When Y2PtTe (R-3m, #166) is calculated with r2SCAN+rVV10, the average volume per atom is 27 A^3/atom.